DFT results

DFT (PBEsol) predicts that Mn2Al [No. 227] has a shear modulus of 84 GPa and a modulus of elasticity in tension of 223 GPa. r2SCAN+rVV10 predicts that TlCu(SO4)(OH) [P21/m] has a shear modulus of 15.0 GPa, a modulus of elasticity in tension of 40.6 GPa, a Poisson ratio of 0.35, a density ρ of 5.61 g cm⁻³, a bulk modulus B of 43.0 GPa and a universal anisotropy of 2.4. r2SCAN meta-GGA predicts that Ag2GeSeS2 [No. 36] has a shear modulus of 14 GPa and a modulus of elasticity in tension of 38 GPa. r2SCAN+rVV10 gives LiBeB5As [No. 12] a shear modulus of 120 GPa and a modulus of elasticity in tension of 282 GPa.